{"compound": "Cs2Hg6S7", "space_group": "P42nm", "method": "optB86b-vdW", "volume of the conventional unit cell (30 atoms) [Å³]": 830.4}
{"compound": "Be2SiF8", "space_group": "P-3m1", "method": "r²SCAN+rVV10", "unit cell volume [Å³]": 99.55, "number of formula units Z": 1, "volume per atom [Å³]": 9.050}
{"compound": "K7Na3Cl10", "space_group": "R-3m", "method": "r2SCAN", "cell volume (hexagonal axes) [Å³]": 1694, "number of formula units Z": 3}
{"compound": "B32 LiZn", "method": "PET-MAD-S 1.6 (machine-learned potential)", "cell volume V (Z = 8) [Å³]": 227.9}
{"compound": "Cd3In2GeO8", "space_group": "Cm", "method": "SevenNet-0 (machine-learned potential)", "unit-cell volume [Å³]": 397.2, "number of formula units Z": 2, "volume per atom [Å³]": 14.19}
{"compound": "In2AsSb", "space_group": "P3m1", "method": "SevenNet-0 (machine-learned potential)", "unit-cell volume [Å³]": 132.1, "number of formula units Z": 1}
{"compound": "HfZrSnO6", "space_group": "P3m1", "method": "PBEsol", "volume of the unit cell [Å³]": 97.26, "number of formula units Z": 1}
{"compound": "Sr3Mg2Cd2La", "space_group": "I4mm", "method": "r2SCAN", "cell volume V [Å³]": 1076, "number of formula units Z": 4}
{"compound": "cubic BaTiO3", "space_group": "Pm-3m", "method": "rigid-ion Morse (force field)", "volume of the conventional unit cell (5 atoms) [Å³]": 64.12}
{"compound": "InGa2As3", "space_group": "P3m1", "method": "PBEsol", "cell volume V (Z = 1) [Å³]": 147.4}
{"compound": "TiO2", "space_group": "P6_222", "method": "r2SCAN", "volume of the unit cell (9 atoms) [Å³]": 178.1}
{"compound": "Sr4InO5", "space_group": "I4", "method": "r²SCAN+rVV10", "unit cell volume [Å³]": 332.0, "number of atoms in the cell": 20}